r²SCAN+rVV10 predicts that trigonal Ba2NBr (space group P-3m1) has a net magnetic moment μ of 0.00 μB per atom.

r²SCAN gives tetragonal KLiTe (space group P4/nmm) a net magnetic moment μ of 0.00 μB per atom.